{"formula": "cubic NdB6(111)/hexagonal Nb4AlC3(0001) stack", "xc": "r²SCAN+rVV10", "work of separation [J/m²]": 3.16, "shortest distance across [Å]": 2.28, "contact potential [eV]": -0.320}
{"formula": "In(101) on Sr-ended SrZrO3(101) (orthorhombic perovskite structure)", "xc": "r²SCAN+rVV10", "remark": "this method failed a lab check: a work of adhesion's change between two substrates", "work of separation [J/m²]": 0.77, "work of adhesion (at most twice the metal's surface energy) [J/m²]": 0.77}
{"formula": "Ag(111) coating on Si-terminated V3Si(111) (A15 structure)", "xc": "r²SCAN+rVV10", "work of separation [J/m²]": 2.30, "work of adhesion (at most twice the metal's surface energy) [J/m²]": 2.30, "contact angle [degrees]": 31, "spacing [Å]": 1.85}
{"formula": "rhombohedral Y2C(10-14)/rhombohedral LiPb(01-12) stack", "xc": "r²SCAN+rVV10", "work of separation [J/m²]": 1.48, "shortest distance across [Å]": 2.29, "contact potential [eV]": -1.05}
{"formula": "TiN(001) coating on RuO2(110) (rutile structure)", "xc": "r²SCAN+rVV10", "remark": "this method failed its lab check", "work of separation [J/m²]": 2.50, "work of adhesion (at most twice the metal's surface energy) [J/m²]": 2.50, "contact angle [degrees]": 66}
{"formula": "tetragonal Fe2B(001)/tetragonal AgYTe2(001) stack", "xc": "r²SCAN+rVV10", "remark": "this method failed a lab check: work of separation", "work of separation [J/m²]": 1.39}
{"formula": "cubic NiMnSb(100)/tetragonal SnF4(001) stack", "xc": "r²SCAN+rVV10", "remark": "this method failed a lab check: work of separation", "work of separation [J/m²]": 1.00}
{"formula": "tetragonal CaO2(001)/rhombohedral MgCO3(10-14) stack", "xc": "r²SCAN+rVV10", "work of separation [J/m²]": 0.47, "shortest distance across [Å]": 2.09, "interface dipole [eV]": -0.43}
{"formula": "tetragonal HfH2(101)/hexagonal Re(10-10) stack", "xc": "r²SCAN+rVV10", "work of separation [J/m²]": 4.01, "shortest distance across [Å]": 1.81, "contact potential [eV]": -1.13}
{"formula": "trigonal Mg4Ta2O9(0001)/rhombohedral Bi2GeTe4(0001) stack", "xc": "r²SCAN+rVV10", "work of separation [J/m²]": 0.38, "shortest distance across [Å]": 3.06, "interface dipole [eV]": -0.03}
{"formula": "I4/mmm Ba2ZnN2(101) on P-3m1 Nd2O2S(0001)", "xc": "r²SCAN+rVV10", "work of separation [J/m²]": 0.82, "shortest distance across [Å]": 2.47, "interface dipole [eV]": -2.86}
{"formula": "tetragonal CuBSe2(101)/orthorhombic GeS(001) stack", "xc": "r²SCAN+rVV10", "work of separation [J/m²]": 0.530, "shortest distance across [Å]": 2.23, "interface dipole [eV]": 0.0313}
{"formula": "cubic LaS(100)/tetragonal MoO2(100) stack", "xc": "r²SCAN+rVV10", "work of separation [J/m²]": 1.93, "shortest distance across [Å]": 2.17, "contact potential [eV]": -4.14}
{"formula": "orthorhombic NiGe(001)/cubic ScAs(100) stack", "xc": "r²SCAN+rVV10", "work of separation [J/m²]": 1.30, "shortest distance across [Å]": 2.47, "contact potential [eV]": 0.25}
{"formula": "P42/mnm SnO2(110) on P63mc ZnO(10-10)", "xc": "r²SCAN+rVV10", "work of separation [J/m²]": 1.20, "shortest distance across [Å]": 1.91, "interface dipole [eV]": 0.64}
{"formula": "orthorhombic Fe3Al2Si4(010)/rhombohedral InBO3(10-14) stack", "xc": "r²SCAN+rVV10", "remark": "this method failed a lab check: work of separation", "work of separation [J/m²]": 1.80}
{"formula": "Pnma BaCO3(100) on R-3m RbLuSe2(10-14)", "xc": "r²SCAN+rVV10", "work of separation [J/m²]": 0.68, "shortest distance across [Å]": 2.22, "interface dipole [eV]": -0.82}
{"formula": "cubic KCl(100)/tetragonal Ca4P2O(001) stack", "xc": "r²SCAN+rVV10", "work of separation [J/m²]": 0.794, "shortest distance across [Å]": 2.80, "interface dipole [eV]": -0.976}
{"formula": "tetragonal AgInS2(110)/tetragonal AlGaAs2(100) [zincblende (110)] stack", "xc": "r²SCAN+rVV10", "work of separation [J/m²]": 1.63, "shortest distance across [Å]": 2.27, "interface dipole [eV]": 0.15}
{"formula": "P-3m1 SnSe2(0001) on F-43m GaAs(111)B", "xc": "r²SCAN+rVV10", "work of separation [J/m²]": 0.569, "shortest distance across [Å]": 2.43, "interface dipole [eV]": 0.790}
{"formula": "Im-3m Ta(110) on I4/mcm TlSe(110)", "xc": "r²SCAN+rVV10", "remark": "this method failed a lab check: work of separation", "work of separation [J/m²]": 2.15}
{"formula": "cubic ZnTe(110)/tetragonal CuAlS2(110) stack", "xc": "r²SCAN+rVV10", "work of separation [J/m²]": 0.354, "shortest distance across [Å]": 2.39, "interface dipole [eV]": -0.571}
{"formula": "trigonal TiTe2(0001)/trigonal Sb2Te(0001) stack", "xc": "r²SCAN+rVV10", "work of separation [J/m²]": 0.30, "shortest distance across [Å]": 3.53, "contact potential [eV]": 0.63}
{"formula": "cubic PbS(100)/trigonal Ba5Ta4O15(0001) stack", "xc": "r²SCAN+rVV10", "work of separation [J/m²]": 0.53, "shortest distance across [Å]": 2.53, "interface dipole [eV]": 1.42}
{"formula": "orthorhombic ScGe(010)/cubic Ni(100) stack", "xc": "r²SCAN+rVV10", "work of separation [J/m²]": 3.33, "shortest distance across [Å]": 2.37, "contact potential [eV]": -2.08}
{"formula": "cubic Al(111)/cubic LaB6(111) stack", "xc": "r²SCAN+rVV10", "work of separation [J/m²]": 1.37, "shortest distance across [Å]": 2.26, "contact potential [eV]": 0.246}
{"formula": "cubic TaRuSb(110)/cubic CdSe(110) stack", "xc": "r²SCAN+rVV10", "work of separation [J/m²]": 1.65, "shortest distance across [Å]": 2.57, "interface dipole [eV]": 0.03}
{"formula": "orthorhombic Nb2C(100)/monoclinic Pt3Si(110) stack", "xc": "r²SCAN+rVV10", "work of separation [J/m²]": 4.24, "shortest distance across [Å]": 2.10, "contact potential [eV]": -2.02}
{"formula": "hexagonal WC(10-10)/hexagonal Be(0001) stack", "xc": "r²SCAN+rVV10", "work of separation [J/m²]": 4.29, "shortest distance across [Å]": 1.73, "contact potential [eV]": 0.0744}
{"formula": "Im-3m Na(100) on I41/amd WB(001)", "xc": "r²SCAN+rVV10", "work of separation [J/m²]": 1.16, "shortest distance across [Å]": 2.53, "contact potential [eV]": -1.97}
{"formula": "Pnma Ba3GeO(010) on I41/a CaWO4(001)", "xc": "r²SCAN+rVV10", "work of separation [J/m²]": 0.74, "shortest distance across [Å]": 2.28, "interface dipole [eV]": -1.60}
{"formula": "cubic Pd(100)/trigonal Mg3Nb6O11(01-12) stack", "xc": "r²SCAN+rVV10", "remark": "this method failed a lab check: work of separation", "work of separation [J/m²]": 2.61}